According to DFT-r2SCAN, LaNiHf<sub>2</sub>N<sub>4</sub> (Cmcm) has a size of the spin moment per nickel atom with spin-orbit interaction included of 0.70 Bohr magnetons and a total spin moment M<sub>spin</sub> with spin–orbit coupling (SOC) of 0.94 μB per formula unit.